Calculated properties

We ran HSE06 hybrid DFT on HgSe (space group R3m) and found that its conventional cell volume (hexagonal axes) is 531.0 Å³, its number of atoms in the cell is 18 and its volume per atom is 29.50 Å³. When rhombohedral C₂H (space group No. 166) is calculated with HSE06+D3, the conventional cell volume (hexagonal axes, 18 atoms) is 108.0 Å³ and the volume per atom is 6.000 Å³. When Ru2Ir3Sb5Te5 (space group Pc) is calculated with r2SCAN+rVV10, the conventional cell volume (Z = 2) is 668.1 Å³ and the volume per atom is 22.27 Å³. When orthorhombic Pb₃SnTe₄ (space group No. 65) is calculated with PET-OMat-S (machine-learned potential), the conventional cell volume (Z = 2) is 557.8 Å³ and the volume per atom is 34.86 Å³. We ran DFT (PBE) on orthorhombic TiVCo₂Si₂ (space group No. 31) and found that its conventional cell volume (12 atoms) is 150.3 Å³. When hexagonal Co₂Al₅ (space group No. 194) is calculated with DFT (PBEsol), the conventional cell volume is 377.2 Å³ and the number of formula units Z is 4. When orthorhombic Li₂SiS₃ (space group No. 44) is calculated with DFT-LDA, the conventional cell volume is 221.1 Å³ and the number of formula units Z is 2. When tetragonal FeNi₉Cu₂ (space group No. 123) is calculated with DFT (PBEsol), the conventional cell volume is 126.9 Å³ and the number of formula units Z is 1. We ran HSE06+D3 on wadeite-type potassium tetrasilicate and found that its conventional cell volume is 353.1 Å³ and its number of formula units Z is 2. When cubic cesium lithium molybdate is calculated with LDA+U, the conventional cell volume is 562.9 Å³, the number of formula units Z is 4 and the volume per atom is 20.10 Å³. When rhombohedral Sr₆Tl₂Ga₉Al₆Ge₃₁ (space group No. 146) is calculated with r2SCAN meta-GGA, the conventional cell volume (hexagonal axes) is 3749 Å³ and the number of atoms in the cell is 162. When tetragonal RbNaClI (space group No. 99) is calculated with DFT (PBEsol), the conventional cell volume is 147.3 Å³ and the number of formula units Z is 1.